DFT results

crystal  symmetry  method  remark  result
Ca<sub>2</sub>La<sub>2</sub>AlGaS<sub>8</sub>  Pm  r2SCAN  -  conventional cell volume 330.0 Å³; number of formula units Z 1
alpha-AlF<sub>3</sub>  -  PET-MAD-S 1.6 (machine-learned potential)  -  unit cell volume (hexagonal axes) 257.2 Å³; number of formula units Z 6; volume per atom 10.72 Å³
Zr<sub>2</sub>WReS<sub>8</sub>  Pmm2  r²SCAN+D3(BJ)  -  unit cell volume (Z = 1) 237.7 Å³
PbMn<sub>2</sub>O<sub>4</sub>  P-1  r²SCAN+U+rVV10  -  unit cell volume 181.0 Å³; number of formula units Z 2
TaNbMo<sub>2</sub>  Fm-3m  PBEsol  -  unit cell volume (16 atoms) 260.9 Å³; volume per atom 16.31 Å³
Al<sub>5</sub>P<sub>3</sub>BiSb  R3m  PBEsol  -  unit-cell volume (hexagonal axes) 720.3 Å³; number of formula units Z 3
NbTiMo<sub>2</sub>Si<sub>4</sub>  Pm  PET-MAD-S 1.6 (machine-learned potential)  doubtful: it relaxed to a cell whose proportions differ from the given one's by over 8%  conventional cell volume (8 atoms) 115.9 Å³
Ti<sub>4</sub>NbAlTe<sub>2</sub>  C2/m  r2SCAN  -  conventional cell volume (32 atoms) 568.0 Å³; volume per atom 17.75 Å³
CoPt<sub>3</sub>  Pmmm  PBEsol  -  unit cell volume 56.40 Å³; number of atoms in the cell 4
CaNi<sub>2</sub>In<sub>2</sub>  P-1  PBEsol  -  unit cell volume 97.99 Å³; number of atoms in the cell 5
CaHf(BO<sub>3</sub>)<sub>2</sub>  R-3  r2SCAN  -  unit-cell volume (hexagonal axes) 337.2 Å³; number of formula units Z 3; volume per atom 11.24 Å³
TiTcO4  P2/c  r²SCAN+U  -  cell volume 127.3 Å³; number of atoms in the cell 12; volume per atom 10.61 Å³
Sc2GaC2  I4/mmm  PBEsol  -  volume of the unit cell (10 atoms) 134.0 Å³
nadorite (PbSbO<sub>2</sub>Cl)  -  BEEF-vdW  -  conventional cell volume 399.8 Å³; number of atoms in the cell 20; volume per atom 19.99 Å³
SrMgZn  P4/nmm  r2SCAN  -  unit cell volume 168.4 Å³; number of atoms in the cell 6
Rb3U3VS8  R-3m  r²SCAN+rVV10  -  unit cell volume (hexagonal axes, Z = 3) 1264 Å³
V<sub>4</sub>Pt  C2/m  r2SCAN  -  cell volume V 135.1 Å³; number of atoms in the cell 10; volume per atom 13.51 Å³
MgTiF<sub>6</sub>  C2/m  PET-MAD-S 1.6 (machine-learned potential)  -  unit cell volume (16 atoms) 219.2 Å³; volume per atom 13.70 Å³
AsPS<sub>3</sub>  C2/m  PET-OMAD-S+D3(BJ) (machine-learned potential)  -  volume of the unit cell (20 atoms) 355.6 Å³
Hf<sub>2</sub>TiN<sub>3</sub>  P2<sub>1</sub>/m  r2SCAN  -  cell volume V 131.7 Å³; number of formula units Z 2
Ru7Pt  Fmm2  LDA  -  volume of the unit cell (Z = 4) 424.7 Å³
beta-NaFeO2-type LiGaSe<sub>2</sub>  -  HSEsol  -  volume of the conventional unit cell 365.3 Å³; number of formula units Z 4
Na<sub>4</sub>H<sub>3</sub>F  Pm-3m  rev-vdW-DF2  -  volume of the unit cell (Z = 1) 109.5 Å³
Sc<sub>4</sub>RuIrCuCd  P4/mmm  r²SCAN+rVV10  -  cell volume V 282.2 Å³; number of atoms in the cell 16; volume per atom 17.64 Å³
Cs<sub>2</sub>MgSiSe<sub>4</sub>  I-42m  r²SCAN+rVV10  -  cell volume V 494.6 Å³; number of formula units Z 2
Cu<sub>2</sub>In  P4/nmm  PET-OMat-S (machine-learned potential)  -  cell volume (Z = 2) 95.81 Å³; volume per atom 15.97 Å³
MgGe<sub>5</sub>O<sub>6</sub>  Pmm2  r²SCAN+rVV10  -  conventional cell volume (Z = 1) 172.6 Å³; volume per atom 14.38 Å³
CuNi<sub>5</sub>B<sub>6</sub>  Cm  PBEsol  -  cell volume V (24 atoms) 208.8 Å³
TiMnIrSn  F-43m  PBEsol  -  unit cell volume (Z = 4) 233.9 Å³; volume per atom 14.62 Å³
CsRbBr<sub>2</sub>  R-3m  PBE  -  cell volume (hexagonal axes) 560.6 Å³; number of formula units Z 3; volume per atom 46.72 Å³
CoMoF<sub>6</sub>  R-3  r²SCAN+U  -  unit cell volume (hexagonal axes) 319.4 Å³; number of formula units Z 3
Mg<sub>3</sub>Cd<sub>5</sub>Te<sub>8</sub>  Pm  PBE  -  unit cell volume 568.9 Å³; number of formula units Z 1